ordered Ge<sub>5</sub>Sn<sub>1.5</sub>Si<sub>0.5</sub>C (space group Cm) / r²SCAN / calculated density: 5.471 g/cc / average nearest-neighbor distance: 2.259 Å / a-axis lattice constant: 13.61 Å / b lattice parameter: 7.834 Å / c lattice constant: 7.884 Å / β (conventional cell): 125.0 deg
Mg<sub>5</sub>VO<sub>6</sub> (space group P-3m1) / r²SCAN+U / calculated density: 3.95 g/cc / signed distance to the hull of all other phases (positive above): 0 meV atom⁻¹
G-phase Ta<sub>6</sub>Fe<sub>16</sub>Si<sub>7</sub> / r²SCAN / calculated density: 10.05 g/cc / signed distance to the hull of all other phases (positive above): 72 meV atom⁻¹ / cohesive energy: 5.63 eV atom⁻¹
ZrRu<sub>2</sub>In (space group Cmmm) / r²SCAN / calculated density: 10.05 g/cc / average nearest-neighbor distance: 2.794 Å / avg. distance from Zr to its 8 NNs: 2.792 Å
Li2TeO4 (space group R-3c) / r²SCAN / calculated density: 4.45 g/cc / signed distance to the hull of all other phases (positive above): 138 meV atom⁻¹ / cohesive energy: 3.94 eV atom⁻¹ [lab value: Li2TeO4 (tetragonal, distorted inverse spinel, P4122): density 4.48 g/cm³ (measured density)]
SnSi2O5 (space group C2) / r²SCAN+rVV10 / calculated density: 3.89 g/cc / signed distance to the hull of all other phases (positive above): 24 meV atom⁻¹ / cohesive energy: 6.05 eV atom⁻¹
Rb<sub>2</sub>InLuS<sub>4</sub> (space group P2/m) / r²SCAN / calculated density: 4.727 g/cc / average nearest-neighbor distance: 2.836 Å / a-axis lattice constant: 6.875 Å / b lattice parameter: 3.942 Å / c lattice constant: 7.981 Å / β (conventional cell): 107.0 deg
double perovskite Ba2NiMoO6 (space group Fm-3m) / r²SCAN+U / calculated density: 6.64 g/cc / signed distance to the hull of all other phases (positive above): -23 meV atom⁻¹